First-principles data

With DFT (r2SCAN), we obtain for Ni2(BO3)(CO3) (space group P-1) a calculated density of 4.57 g/cm³, an energy above the convex hull of competing phases of 28 meV atom⁻¹, a cohesive energy of 5.59 eV atom⁻¹ and a N(E<sub>F</sub>) of 0.08 per eV per atom.

Calculations on ilmenite-type TiZnO<sub>3</sub> with DFT (r2SCAN) yield a calculated density of 5.20 g/cm³, an energy above the convex hull of competing phases of 9 meV atom⁻¹ and a cohesive energy of 5.59 eV atom⁻¹. When it is measured, the density is 5.12 g/cm³ (298 K).

With DFT (r2SCAN), we obtain for cubic Laves phase Pd<sub>2</sub>Sr a calculated density of 8.23 g/cm³, an energy above the convex hull of competing phases of -63 meV atom⁻¹, a cohesive energy of 3.99 eV atom⁻¹ and a N(E<sub>F</sub>) of 0.32 per eV per atom. As measured, it has a density of 8.474 g/cm³ (Cu2Mg type (C15)).

Calculations on CeCs<sub>2</sub>Cl<sub>4</sub>F<sub>2</sub> (space group C2/m, no. 12) with r2SCAN+rVV10 yield a calculated density of 3.74 g/cm³, an energy above the convex hull of competing phases of 27 meV atom⁻¹ and a cohesive energy of 4.27 eV atom⁻¹.

Calculations on Li2PtSn (space group F-43m) with DFT (r2SCAN) yield a calculated density of 8.67 g/cm³, an energy above the convex hull of competing phases of -56 meV atom⁻¹, a cohesive energy of 3.69 eV atom⁻¹ and a N(E<sub>F</sub>) of 0.32 per eV per atom.

With DFT (r2SCAN), we obtain for Al<sub>2</sub>NiMg (space group Cmcm, no. 63) a calculated density of 3.66 g/cm³, an energy above the convex hull of competing phases of 35 meV atom⁻¹, a cohesive energy of 3.76 eV atom⁻¹ and a N(E<sub>F</sub>) of 0.33 per eV per atom.

With r2SCAN+rVV10, we obtain for ZnPtBa (space group P6<sub>3</sub>/mmc, no. 194) a calculated density of 8.62 g/cm³, an energy above the convex hull of competing phases of -35 meV atom⁻¹, a cohesive energy of 4.05 eV atom⁻¹ and a N(E<sub>F</sub>) of 0.34 per eV per atom.

With DFT-PBE, we obtain for Ru<sub>4</sub>GdKGe<sub>4</sub> (space group P4/mmm, no. 123) a calculated density of 7.47 g/cm³, an energy above the convex hull of competing phases of 56 meV atom⁻¹, a cohesive energy of 5.02 eV atom⁻¹ and a N(E<sub>F</sub>) of 0.68 per eV per atom.

Calculations on Li4Mn3O8 (space group F222) with r2SCAN+U yield a calculated density of 4.12 g/cm³ and an energy above the convex hull of competing phases of 66 meV atom⁻¹.

With r2SCAN+U, we obtain for Cr<sub>2</sub>Fe<sub>4</sub>Pb<sub>2</sub>O<sub>11</sub> (space group R3, no. 146) a calculated density of 5.65 g/cm³ and an energy above the convex hull of competing phases of 69 meV atom⁻¹.

With DFT (r2SCAN), we obtain for InCuAu (space group F-43m, no. 216) a calculated density of 10.38 g/cm³, a mean NN distance of 2.691 Å, a unit cell dimension a of 6.216 Å and a ⟨d<sub>NN</sub>⟩ (Cu site, 4-fold coordination) of 2.691 Å.

Calculations on Fe<sub>2</sub>NaAs<sub>2</sub> (space group Pm, no. 6) with DFT (r2SCAN) yield a calculated density of 4.75 g/cm³, a cohesive energy of 3.50 eV atom⁻¹ and a N(E<sub>F</sub>) of 0.28 per eV per atom.

Calculations on La<sub>2</sub>O<sub>2</sub>Se (space group C2/m, no. 12) with r2SCAN+D4 yield a calculated density of 6.13 g/cm³.

Calculations on Mn<sub>7</sub>O<sub>12</sub> (space group P-1, no. 2) with r2SCAN+U yield a calculated density of 4.62 g/cm³ and an energy above the convex hull of competing phases of 27 meV atom⁻¹.

With r2SCAN+rVV10, we obtain for 1T-Ta2CS2 (space group P-3m1) a calculated density of 9.08 g/cm³, an energy above the convex hull of competing phases of -41 meV atom⁻¹, a cohesive energy of 7.19 eV atom⁻¹ and a N(E<sub>F</sub>) of 0.26 per eV per atom.

Calculations on InAuBr<sub>4</sub> (space group C2/c, no. 15) with DFT-PBE yield a calculated density of 4.68 g/cm³, an energy above the convex hull of competing phases of 15 meV atom⁻¹ and a cohesive energy of 2.40 eV atom⁻¹.